r²SCAN predicts that TlV3O6(SeO3)2 (space group P63) has a Tl 6s PDOS per atom integrated over occupied states of 1.9, an occupied Tl 6s band centre relative to the VBM of -2.31 eV, a Tl 6p PDOS per atom integrated over occupied states of 0.4, an occupied Tl 6p band centre relative to the VBM of -2.83 eV, a V 3d PDOS per atom integrated over occupied states of 2.9 and an occupied V 3d band centre relative to the VBM of -3.20 eV.

r²SCAN predicts that KCaSiO3(OH) (space group P21) has a K 3p PDOS per atom integrated over occupied states of 5.9, an occupied K 3p band centre relative to the VBM of -11.30 eV, a H 1s PDOS per atom integrated over occupied states of 0.4, an occupied H 1s band centre relative to the VBM of -6.68 eV, a Si 3p PDOS per atom integrated over occupied states of 0.9 and an occupied Si 3p band centre relative to the VBM of -3.46 eV.

r²SCAN gives Ba2TlPb (space group P21/m) a Pb 6s PDOS per atom integrated over occupied states of 1.7, an occupied Pb 6s band centre relative to the VBM of -7.95 eV, a Pb 6p PDOS per atom integrated over occupied states of 3.6 and an occupied Pb 6p band centre relative to the VBM of -1.01 eV.

r²SCAN gives La2Pd3ZnGe4 (space group P-4m2) a Zn 3d PDOS per atom integrated over occupied states of 9.9, a normalized first moment of the occupied Zn 3d projected density of states about E_F of -7.53 eV, a Ge 4s PDOS per atom integrated over occupied states of 1.4, a normalized first moment of the occupied Ge 4s projected density of states about E_F of -8.74 eV, a Ge 4p PDOS per atom integrated over occupied states of 2.9 and a normalized first moment of the occupied Ge 4p projected density of states about E_F of -3.04 eV.

r²SCAN+rVV10 gives Co3IrTe8 (space group C2/m) a Co 3d PDOS per atom integrated over occupied states of 8.0, a normalized first moment of the occupied Co 3d projected density of states about E_F of -1.59 eV, an Ir 5d PDOS per atom integrated over occupied states of 8.1, a normalized first moment of the occupied Ir 5d projected density of states about E_F of -2.93 eV, a Te 5s PDOS per atom integrated over occupied states of 1.9 and a normalized first moment of the occupied Te 5s projected density of states about E_F of -11.56 eV.

r²SCAN+rVV10 predicts that Y6PTe3Se2 (space group C2/m) has an Y 4d PDOS per atom integrated over occupied states of 2.2, a P 3p PDOS per atom integrated over occupied states of 3.8, a normalized first moment of the occupied P 3p projected density of states about E_F of -3.71 eV, a Te 5s PDOS per atom integrated over occupied states of 1.6, a normalized first moment of the occupied Te 5s projected density of states about E_F of -12.56 eV and a Te 5p PDOS per atom integrated over occupied states of 4.6.

r²SCAN predicts that V2Pd4Cu3 (space group C2/m) has a V 3d PDOS per atom integrated over occupied states of 3.8, a normalized first moment of the occupied V 3d projected density of states about E_F of -1.89 eV, a Pd 4d PDOS per atom integrated over occupied states of 9.3, a normalized first moment of the occupied Pd 4d projected density of states about E_F of -3.49 eV, a Cu 3d PDOS per atom integrated over occupied states of 9.7 and a normalized first moment of the occupied Cu 3d projected density of states about E_F of -2.84 eV.

r²SCAN predicts that YbRhIn2 (space group Cmcm) has an Yb 5d PDOS per atom integrated over occupied states of 1.8, a normalized first moment of the occupied Yb 5d projected density of states about E_F of -3.32 eV, an Yb 4f PDOS per atom integrated over occupied states of 13.7, a normalized first moment of the occupied Yb 4f projected density of states about E_F of -0.31 eV, a Rh 4d PDOS per atom integrated over occupied states of 8.5 and a normalized first moment of the occupied Rh 4d projected density of states about E_F of -2.21 eV.